Calculated properties

Q: What does r2SCAN+rVV10 give for melt-quenched amorphous Al-B-Si-O (cation ratio Al:B:Si = 58:23:19) (remark: a learned potential made the glass)?
A: The density is 2.653 g/cm³, the Young's modulus is 95.841 GPa, the mean coordination of the cations is 4.073, the mean bond length is 1.699 Å and the formation energy is -2.980 eV/atom.